DFT results

When cubic La2 Nb2 O7 (Fd-3m, #227) is calculated with DFT (r2SCAN) (remark: the magnetic order is undecided), the magnetic moment is 0.00 μB/formula unit.

When trigonal K3 O8 Tm1 V2 (P-3m1, #164) is calculated with r2SCAN+rVV10 (remark: 4f moments left out), the magnetic moment per formula unit is 0.00 μB.

When Rb2CuTaSe4 (Fddd) is calculated with r2SCAN+rVV10, the total magnetic moment is 0.00 μB/formula unit.

We ran vdW-DF-C09 on orthorhombic Cu1 O3 Si1 (Pmma, #51) (remark: not the ground state) and found that its total magnetic moment per formula unit is 0.00 μB.